Computed values

C5H4AgN2O6Re in P21/c
functional: DFT-HSE06
calculated least direct gap: 2.82 eV
calculated band gap with spin-orbit coupling: 2.79 eV
calculated least direct gap with spin-orbit coupling: 2.79 eV

NiZrF6 in Fm-3m
functional: DFT-HSE06
calculated least direct gap: 6.62 eV

ScNb2O6 in P21/c
functional: r2SCAN0
calculated least direct gap: 2.09 eV
density: 5.12 g/cm³
energy above competing phases: 47 meV/atom

Li2TeO4 in P4122
functional: GW (G₀W₀@r2SCAN)
calculated least direct gap: 5.57 eV
quasiparticle weight at valence top: 0.78
quasiparticle weight at conduction bottom: 0.83
calculated band gap with spin-orbit coupling: 5.56 eV
calculated least direct gap with spin-orbit coupling: 5.58 eV

Ca2GeO4 in Pnma
functional: PBE0
calculated least direct gap: 6.31 eV
calculated band gap with spin-orbit coupling: 6.21 eV
density: 3.55 g/cm³
energy above competing phases: -43 meV/atom
expt.: density 3.53 g/cm³ (γ, olivine type)

TlCu3S2 in C2/m
functional: DFT-HSE06
calculated least direct gap: 1.36 eV
calculated band gap with spin-orbit coupling: 1.03 eV

Ba2NbO(PO4)2F in P21
functional: DFT-r2SCAN
calculated least direct gap: 3.66 eV

LaCeH2Cl4 in P-6m2
functional: DFT-HSE06
calculated least direct gap: 4.34 eV

NaGaCr4S8 in F-43m
functional: DFT-HSE06
calculated least direct gap: 2.21 eV

Tl2ThSe3 in C2/m
functional: DFT-HSE06
calculated least direct gap: 2.61 eV
calculated band gap with spin-orbit coupling: 2.14 eV
calculated least direct gap with spin-orbit coupling: 2.39 eV

Tl3Pr2TbS6 in C2/m
functional: DFT-HSE06
remark: 4f levels left out
calculated least direct gap: 2.68 eV
calculated band gap with spin-orbit coupling: 2.16 eV
calculated least direct gap with spin-orbit coupling: 2.52 eV

ordered Ge1.5Si0.5Te3 in R-3
functional: DFT-HSE06
calculated least direct gap: 1.81 eV

Na2ZrSnSe4 in P2/m
functional: DFT-HSE06
calculated least direct gap: 0.35 eV
calculated band gap with spin-orbit coupling: 0.11 eV
calculated least direct gap with spin-orbit coupling: 0.33 eV

Cs2NaLiSe2 in Ibam
functional: DFT-HSE06
calculated least direct gap: 3.38 eV
calculated band gap with spin-orbit coupling: 3.14 eV
calculated least direct gap with spin-orbit coupling: 3.25 eV

BaLu2O4 in Pnma
functional: DFT-HSE06
calculated least direct gap: 4.69 eV

K2AgAuS2 in C2/m
functional: r2SCANh
calculated least direct gap: 3.40 eV
calculated band gap with spin-orbit coupling: 2.99 eV
density: 4.60 g/cm³
energy above competing phases: 2 meV/atom